DFT results

Q: What does r2SCAN give for WTc₄CoIr₂ in Amm2?
A: The magnetic moment is 0.00 μB/formula unit.

Task: estimate the r2SCAN result for Li₂In₃Sn₃ in R3̄m.
Answer: total spin moment 0.00 μB/formula unit

Q: What does r2SCAN give for Sr2Mn2O5 in Pbam?
A: The total spin moment per formula unit is 0.00 μB.

Task: estimate the optB86b-vdW result for Al5Co2MnPtNi in Pm (remark: another spin order may be lower).
Answer: magnetic moment 0.87 μB/formula unit

Task: estimate the PBE+U result for Gd₅B₈Ge₂ in P4/mbm (remark: another spin order may be lower).
Answer: magnetic moment 35.77 μB per formula unit

Q: What does r2SCAN give for barium tellurate in P2₁/c?
A: The net moment is 0.00 μB/formula unit.

Q: What does r2SCAN give for CuIn₁₅O₂₄ in R3̄ (remark: the magnetic order is undecided)?
A: The total magnetization per formula unit is 2.0 μB.

Task: estimate the r2SCAN result for Ta₂MoC₃ in I4/mmm.
Answer: total magnetic moment 0.00 μB/formula unit

Q: What does HSE06 give for TaRuFeZn in Imm2 (remark: doubtful: it relaxed to a cell whose proportions differ from the given one's by over 8%; another spin order may be lower)?
A: The total magnetic moment is 1.37 μB per formula unit.

Q: What does r2SCAN give for SrCa(O₂)₂ in C2?
A: The total magnetic moment is 0.00 μB per formula unit.

Q: What does HSE06 give for PtCo3Ni in R3m (remark: doubtful: the cell isn't fully relaxed; another spin order may be lower)?
A: The total magnetic moment is 7.22 μB/formula unit.

Task: estimate the r²SCAN+rVV10 result for Ba₂GdAlTe₅ in P1̄.
Answer: magnetic moment per formula unit 0.00 μB

Task: estimate the r²SCANh result for YIn(AsO4)2 in I-4m2.
Answer: net magnetic moment 0.00 μB per formula unit

Q: What does optB88-vdW+SOC give for UPdGe in P-62m (remark: another spin order may be lower)?
A: The total spin moment is 2.15 μB/formula unit.

Q: What does r2SCAN give for Ra₂FeMoO₆ in Fm3̄m?
A: The net magnetic moment is 4.0 μB per formula unit.

Q: What does r²SCAN+rVV10 give for Al₄SiC₄ in P6₃mc?
A: The magnetic moment per formula unit is 0.00 μB.